Computed values

We ran r²SCAN on Ta3VMo8 (Immm) and found that its unit cell volume is 382.8 Å³ and its number of formula units Z is 2.
We ran r2SCAN+rVV10 on DyZnSn (P63/mmc, No. 194) and found that its unit cell volume (Z = 4) is 270.1 Å³.